First-principles data

r²SCAN gives a Fe dopant on a Ti site in NiAs-type TiSe in P63/mmc, No. 194 (on 1 of 18 sublattice sites) an average distance from the dopant site to its 6 nearest neighbors of 2.596 Å.